r2SCAN+rVV10 gives FeTaTe3 in P21/m a magnetization M of 0.00 Bohr magnetons per atom. r²SCAN predicts that MnFeCo₂ in P4/mmm has a magnetization M of 2.31 Bohr magnetons per atom. r2SCAN+U+rVV10 predicts that MnAmI₆ in C2/m has a magnetization M of 0.00 Bohr magnetons per atom. r²SCAN predicts that Rb₃OsS₄ in I4/mmm has a magnetization M of 0.14 Bohr magnetons per atom. r²SCAN predicts that Sr₃GeN₃ in R-3 has a magnetization M of 0.00 Bohr magnetons per atom. Experiment gives Co2B (Al2Cu type, I4/mcm) a saturation moment per atom of 0.507 μB (bulk magnetic measurements). r²SCAN gives Co₂B in Pnma a magnetization M of 0.72 Bohr magnetons per atom. r²SCAN gives Sc6Fe2Sn in Immm a magnetization M of 0.16 Bohr magnetons per atom. r²SCAN gives InGaO in P3m1 a magnetization M of 0.00 Bohr magnetons per atom.